Simulation summary

[r²SCAN+rVV10] C5H5Br3GaN (P2_1/c): electron density-of-states effective mass = 7.5 m0, Nc at 300 K = 5.1e+20 cm^-3, energy separation between the two lowest conduction bands = 0.00 eV, hole effective mass = 9.4 m0, valence-band density-of-states effective mass = 13 m0, VB effective density of states at 300 K = 1.1e+21 cm^-3
[r²SCAN+U] MgV2O4 (I4_1/a): elastic compliance sum S11 + S12 at 0 K = 4.70 1/TPa, compliance coefficient S13 (0 K) = -2.72 1/TPa, compliance coefficient S33 (0 K) = 7.29 1/TPa